First-principles data

In the lab, UPt3 (P63/mmc) shows a band gap of 0 eV (a metal, no gap). Within PBEsol+SOC, UPt3 (P63/mmc) (remark: doubtful) is found to have a calculated band gap of 0.00 eV. Within r2SCAN+rVV10, C6H16O4SSn (P-1) is found to have a mean Bader basin volume (Sn) of 13.0 Å³, a mean Bader basin volume (H) of 6.9 Å³, a mean Bader basin volume (C) of 10.5 Å³, a mean Bader basin volume (O) of 15.4 Å³ and a mean Bader basin volume (S) of 5.1 Å³. L21 Pd2TiIn was studied in SCAN, where its formation energy equals -0.65 eV per atom. Within r²SCAN, the (10-14) facet of SrGaGe (P63/mmc) is found to have a work function of 3.45 eV.